According to r2SCAN+rVV10, glassy TiO₂-ZrO₂ (molar ratio 55:45) (remark: a learned potential made the glass) has a density (d) of 4.681 g cm⁻³, an E-modulus of 132.818 GPa, a cation coordination number (mean) of 6.100, a mean bond distance of 2.038 Å and a per-atom formation energy of -3.463 eV atom⁻¹.

At the r2SCAN+U level, the sodium calcium nickel oxide NaCa₅Ni₄O₁₂ (C2) shows a theoretical density of 4.40 g cm⁻³.